{"formula": "Au2Ta2P3Cl3", "sg": "Amm2", "xc": "PET-OMat-S (machine-learned potential)", "volume of the unit cell (Z = 2) [Å³]": 395.6, "volume per atom [Å³]": 19.78}
{"formula": "HfSn3S7Se", "sg": "R3m, #160", "xc": "DFT-PBEsol", "unit cell volume (hexagonal axes) [Å³]": 844.9, "number of formula units Z": 3}
{"formula": "Hf2TaO6Br", "sg": "Cmcm", "xc": "r2SCAN+rVV10", "volume of the conventional unit cell (40 atoms) [Å³]": 620.4, "volume per atom [Å³]": 15.51}
{"formula": "LaNi2PC", "sg": "Cmcm, #63", "xc": "HISS+SOC", "unit cell volume [Å³]": 279.7, "number of atoms in the cell": 20, "volume per atom [Å³]": 13.98}
{"formula": "NaPu(CO3)2", "sg": "Pmc21, #26", "xc": "DFT-r2SCAN", "cell volume V (20 atoms) [Å³]": 231.6}
{"formula": "Pb5SiC2", "sg": "R3m, #160", "xc": "SG4", "unit cell volume (hexagonal axes, 24 atoms) [Å³]": 586.8}
{"formula": "In2Al2PAs3", "sg": "Cmm2, #35", "xc": "MACE-MPA-0 (machine-learned potential)", "cell volume [Å³]": 408.5, "number of formula units Z": 2}
{"formula": "Pd3In", "sg": "Pmmn", "xc": "DFT-r2SCAN", "cell volume [Å³]": 127.9, "number of formula units Z": 2}
{"formula": "Hg5Ga2Te8", "sg": "P-4m2, #115", "xc": "DFT-PBE", "cell volume V [Å³]": 538.2, "number of formula units Z": 1, "volume per atom [Å³]": 35.88}
{"formula": "BePbAs2", "sg": "R3m, #160", "xc": "DFT-PBEsol", "unit cell volume (hexagonal axes) [Å³]": 277.5, "number of formula units Z": 3}
{"formula": "K2MnU3O12", "sg": "R-3m, #166", "xc": "r2SCAN+U", "cell volume V (hexagonal axes) [Å³]": 924.5, "number of atoms in the cell": 54, "volume per atom [Å³]": 17.12}
{"formula": "RbCuSi2", "sg": "Fd-3m, #227", "xc": "DFT-r2SCAN", "volume of the unit cell (64 atoms) [Å³]": 1521}